We ran LDA on Hf2WAl3 in R-3m and found that its conventional cell volume (hexagonal axes, 18 atoms) is 303.1 Å³.
We ran r²SCAN on Sc₆Mn₃Ni₆Ir₂Ga in No. 164 and found that its cell volume V is 266.6 Å³ and its number of atoms in the cell is 18.
When α-potassium bifluoride is calculated with GGA-PBE, the conventional cell volume is 228.8 Å³ and the number of formula units Z is 4.
When manganese(II) iodide (MnI₂) in No. 164 is calculated with r2SCAN+rVV10, the volume of the conventional unit cell is 100.2 Å³ and the number of atoms in the cell is 3.
We ran r²SCAN on Rb₄Au₅ in No. 47 and found that its unit-cell volume (9 atoms) is 292.3 Å³.
We ran r2SCAN+D3(BJ) on Cu2TeI6 in R-3 and found that its unit cell volume (hexagonal axes) is 951.9 Å³ and its number of formula units Z is 3.
When Ru₂VGa in No. 63 is calculated with GGA-PBE, the unit cell volume is 436.5 Å³ and the number of formula units Z is 8.
When Sc₂PC₂ in No. 139 is calculated with AM05, the volume of the unit cell is 124.2 Å³ and the number of formula units Z is 2.
When KLaTi₂O₆ in No. 25 is calculated with SevenNet-l3i5 (machine-learned potential), the unit-cell volume (Z = 1) is 123.5 Å³.
We ran MACE-MPA-0 (machine-learned potential) on FeCr2Se4 in C2/m and found that its volume of the unit cell (14 atoms) is 268.4 Å³ and its volume per atom is 19.17 Å³.
When NbMo₂Si₆ in No. 21 is calculated with PET-MAD-S 1.6 (machine-learned potential), the volume of the conventional unit cell is 245.4 Å³, the number of atoms in the cell is 18 and the volume per atom is 13.64 Å³.
We ran r2SCAN+rVV10 on Ba₃Pt₄Bi₄ in No. 71 and found that its cell volume is 633.8 Å³ and its number of formula units Z is 2.